Simulation summary

A Si vacancy in monoclinic ordered Ge0.4375Si0.5625 (#6) (Wyckoff 1a (0.13, 0, 0.12), at the chemical potential limit that most favors the defect) was studied in r2SCAN with HSE06 band edges, where its formation energy with Fermi level at valence band top (charge 0) equals 3.48 eV, its formation energy with Fermi level at valence band top (charge -1) equals 3.53 eV, its formation energy with Fermi level at valence band top (charge -2) equals 4.32 eV, its formation energy with Fermi level at valence band top (charge -3) equals 5.38 eV and its formation energy with Fermi level at valence band top (charge -4) equals 6.96 eV.
Within DFT-PBEsol, rhombohedral KTlBa2Br6 (#146) is found to have a mean electron effective mass of 1.33 electron masses.
Within LAK, Cs2CaI4 (I4/mmm) (remark: doubtful: it includes the strain energy of another functional's geometry) is found to have a formation energy of -1.94 eV per atom.
Within DFT-r2SCAN, tetragonal Fe2IrGa (#123) is found to have a field gradient Vzz (Fe) of -6.21 ×10²¹ V/m², a field gradient's asymmetry (Fe) of 0.22, a field gradient Vzz (Ga) of 3.42 ×10²¹ V/m², a field gradient's asymmetry (Ga) of 0.00, a quadrupole coupling size (Ga) of 14.2 MHz and a highest NQR line (Ga) of 7.08 MHz.
Within DFT-r2SCAN, orthorhombic Tm4S3 (#65) is found to have a volume of 21.8 Å³ per atom.
monoclinic NaIBr (#12) was studied in r2SCAN+rVV10, where its mean Bader basin volume (Na) equals 10.2 Å³, its mean Bader basin volume (I) equals 46.7 Å³ and its mean Bader basin volume (Br) equals 40.5 Å³.
orthorhombic Ba2MgRh2 (#71) was studied in DFT-r2SCAN, where its colour CIELAB (L*) equals 74, its colour CIELAB (a*) equals 5, its colour CIELAB (b*) equals -2 and its colour CIELAB (C*) equals 5.
tetragonal K2Zn2As2Br (#139) was studied in DFT-r2SCAN, where its net magnetic moment equals 0.00 μB per atom.
the Ni(111)/Ta-terminated tungsten carbide-type TaN(10−12) interface was studied in r2SCAN+rVV10, where its work of separation equals 4.47 J/m², its work of adhesion (at most twice the metal's surface energy) equals 4.47 J/m², its contact angle equals 36.0 degrees and its spacing equals 1.78 Å.
Within DFT-r2SCAN, orthorhombic MgCu2Si (#63) is found to have a width of hyperbolic range of 0.00 eV and a mean interband ε2 from 800 to 2500 nm of 24.
Within DFT-r2SCAN, orthorhombic Ca2Rh4PtB4 (#69) (remark: metallic, and in good metals electrons carry most of the heat) is found to have a bulk over shear modulus of 1.93, a longitudinal sound speed of 6.11 km/s, a transverse sound speed of 3.38 km/s, a mean sound speed of 3.77 km/s, a Debye temperature of 468 K and a minimum lattice thermal conductivity of 1.2 W/(m K).
tetragonal BaCr2P2 (#139) was studied in DFT-r2SCAN (remark: metallic, and in good metals electrons carry most of the heat), where its bulk over shear modulus equals 1.62, its longitudinal sound speed equals 4.77 km/s, its transverse sound speed equals 2.78 km/s, its mean sound speed equals 3.08 km/s, its Debye temperature equals 335 K and its minimum lattice thermal conductivity equals 0.77 W/(m K).
triclinic NaLi2TiBr6 (#1) was studied in r2SCAN+U+rVV10, where its quadrupole coupling size (Ti) equals 51.6 MHz and its highest NQR line (Ti) equals 11.1 MHz.
The (100) surface of tetragonal Sc6Ga2CO (#123) (top layer Sc2Ga2, then Sc4CO) was studied in DFT-r2SCAN, where its work function equals 3.21 eV.
tetragonal Cd4OS3 (#121) was studied in DFT-r2SCAN, where its smallest cell that fits GaN(0001) within 2% equals 176 Å² and its strain at the best simple match to GaN(0001) equals 12.0 %.
tetragonal BaSr3Cl4Br4 (#107) was studied in DFT-PBEsol, where its computed smallest direct gap equals 4.261 eV.